Simulation summary

Q: What does r2SCAN+U give for FeAs$_{2}$O$_{6}$ (space group C2/m, No. 12)?
A: The energy above the hull (EAH) is 0.0 meV atom⁻¹ and the D$_{calc}$ is 5.47 g/cm3.

Task: estimate the r2SCAN meta-GGA result for CaCuSb (space group P6$_{3}$/mmc, No. 194).
Answer: average Bader volume per Ca atom 14.5 Å^3, average Bader volume per Cu atom 19.3 Å^3 and average Bader volume per Sb atom 36.3 Å^3

Q: What does r2SCAN+rVV10 give for PtC$_{10}$N$_{2}$H$_{8}$Cl$_{4}$ (space group P-1, No. 2)?
A: The density-of-states mass of conduction electrons is 2.0 m_0, the conduction band effective density of states N$_{c}$ at 300 K is 6.9e+19 cm^-3, the energy separation to the next conduction band is 0.44 eV, the valence band DOS mass is 19 m_0, the effective density of states at the valence band edge at 300 K is 2e+21 cm^-3 and the energy spacing of the two uppermost valence bands is 0.32 eV.

Task: estimate the r2SCAN meta-GGA result for TaNb$_{14}$Au (space group P4/mmm, No. 123).
Answer: shear modulus 56.7 GPa, E 154 GPa, Poisson's ratio σ 0.36, D$_{calc}$ 9.73 g/cm3, modulus of hydrostatic compression 182 GPa and elastic anisotropy index Aᵁ 0.17